Compound & Symmetry & Functional & Result \\
\hline
HfTaVO₆ & P4₂nm, tetragonal & r2SCAN+U & electron DOS mass mde 5.1 m_0; effective density of states for electrons at room temperature 2.9e+20 cm⁻³; gap to the next-higher conduction band in the same spin channel 0.02 eV; effective mass (holes) 14 m_0; mdh* 9.4 m_0; VB effective density of states at room temperature 7.3e+20 cm⁻³ \\
CaAg2S2 & P-3m1 & DFT-r2SCAN & electron DOS mass mde 0.21 m_0; effective density of states for electrons at room temperature 2.5e+18 cm⁻³; energy offset of the second conduction band from the first 2.19 eV; effective mass (holes) 0.98 m_0; mdh* 3.6 m_0; VB effective density of states at room temperature 1.7e+20 cm⁻³ \\
LaCrSe₃ & Pnma, orthorhombic & DFT-r2SCAN & electron DOS mass mde 0.70 m_0; effective density of states for electrons at room temperature 1.5e+19 cm⁻³; gap to the next-higher conduction band in the same spin channel 0.27 eV; effective mass (holes) 0.46 m_0; mdh* 0.55 m_0; VB effective density of states at room temperature 1e+19 cm⁻³ \\
Ba3Ce2ZrAs6 & C2/m & r2SCAN+rVV10 & electron DOS mass mde 1.8 m_0; effective density of states for electrons at room temperature 6.1e+19 cm⁻³; energy offset of the second conduction band from the first 0.04 eV; effective mass (holes) 0.92 m_0; mdh* 1.6 m_0; VB effective density of states at room temperature 5.1e+19 cm⁻³ \\
TlCdFeCl₅ & C2/c, monoclinic & r2SCAN+U+rVV10 & electron DOS mass mde 17 m_0; effective density of states for electrons at room temperature 1.8e+21 cm⁻³; gap to the next-higher conduction band in the same spin channel 0.00 eV; effective mass (holes) 24 m_0; mdh* 13 m_0; VB effective density of states at room temperature 1.2e+21 cm⁻³ \\
Mg30CoTiO32 & P4/mmm & r2SCAN+U & electron DOS mass mde 11 m_0; effective density of states for electrons at room temperature 9.2e+20 cm⁻³; gap to the next-higher conduction band in the same spin channel 0.00 eV; separation between the spin-up and spin-down conduction band minima 0.58 eV; mdh* 15 m_0; VB effective density of states at room temperature 1.4e+21 cm⁻³ \\
Ra₂NpS₄ & Pbam, orthorhombic & r2SCAN+rVV10 & electron DOS mass mde 7.3 m_0; effective density of states for electrons at room temperature 5e+20 cm⁻³; gap to the next-higher conduction band in the same spin channel 0.00 eV; separation between the spin-up and spin-down conduction band minima 0.92 eV; effective mass (holes) 6.9 m_0; mdh* 5.5 m_0 \\
RbK2IrO2 & Pnnm & DFT-r2SCAN & electron DOS mass mde 25 m_0; effective density of states for electrons at room temperature 3.1e+21 cm⁻³; gap to the next-higher conduction band in the same spin channel 0.00 eV; mdh* 38 m_0; VB effective density of states at room temperature 5.9e+21 cm⁻³; energy separation to the next valence band of the same spin 0.00 eV \\